First-principles data

Crystal & Space group & System & Theory & Remark & Result \\
\hline
C6H16B10 & P-1 & - & r2SCAN+rVV10 shifted to the HSE06 gap & - & direct absorption edge (α = 1 μm⁻¹) 5.45 eV; calculated onset–gap separation (E_onset − E_gap) 0.08 eV; direct absorption edge (α = 10 μm⁻¹) 5.55 eV; absorption coefficient at 589 nm from direct transitions 0.00 per μm; photovoltaic efficiency limit of a 0.5 μm film from direct optical transitions 0.0 % \\
ordered Ga0.5Al0.5As0.5P0.5 & R3m, rhombohedral & - & r²SCAN & - & decomposition energy (negative if stable) 16 meV atom⁻¹; atomisation energy per atom 3.76 eV/atom \\
Eu3Fe4Ge4 & Immm & - & PBE+U & - & volume per atom 19.4 Å³ per atom \\
Y2Ti4O11 & C2/c, monoclinic & - & r²SCAN & - & peak center of the strongest Raman line 823 cm-1; percentage share of the strongest Raman line in the spectrum's area 15; Raman scattering efficiency S of the strongest mode 260 ×10⁻⁹ per cm per sr; Raman scattering efficiency integrated over the whole spectrum 1700 ×10⁻⁹ per cm per sr; orientationally averaged clamped-ion permittivity 4.90 \\
La2Pt2O7 & Fd-3m, cubic & 600 K & r²SCAN & - & phonon frequency at 50% of cumulative κ_lat (grain size 100 nm) 74 cm-1; phonon frequency at 90% of cumulative κ_lat (grain size 100 nm) 235 cm-1 \\
PrZr3F15 & R3m & - & r²SCAN & - & average electron effective mass 20.00 mₑ \\
H in an interstitial site at the interface between WSi2(110) and the Si(111) substrate & - & incorporated dose: 1.95x10^14 at/cm2 & r²SCAN & another sort of site lies lower; a nearly equal site gives another shift; the contact is strongly strained; a lone dopant may differ; an idealized interface; this method failed its lab check & ΔE (interstitial in Si bulk minus main interface site) 1.19 eV; energy change on moving the impurity from the main interface site to a substitutional site in the second atomic layer of Si -0.91 eV; energy of an interstitial at the interface relative to the main interface site 0.00 eV; interstitial energy in the WSi2 interior with respect to the main interface site 1.20 eV \\
CaCoH4 & Cmcm & - & r²SCAN & - & μ_0M 0.23 T; P(E_F) 100 % \\
CuVO3 & Cmcm & - & PBEsol & - & lowest ω_opt(Γ) (< 0 if imaginary) -102.9 cm-1 \\
Sr2GaIrO6 & C2/m, monoclinic & - & r2SCAN+DMFT at 600 K & - & minimum of the magnetic-ion character at the VBM and at the CBM (DMFT, 0 if gapless or if the gap is set by a wide band) 0.00 % \\
Ag3IrF7 & Cm, monoclinic & - & HSE06 & - & calculated E_gap 1.71 eV \\
CrMnRu4 & Amm2, orthorhombic & - & r²SCAN & metallic, and in good metals electrons carry most of the heat & K/G 1.82; longitudinal acoustic velocity 6.12 km s⁻¹; S-wave velocity V_S 3.45 km s⁻¹; average sound speed v_avg 3.83 km s⁻¹; θ_Debye 481 K; minimum lattice contribution to the thermal conductivity 1.3 W m⁻¹ K⁻¹ \\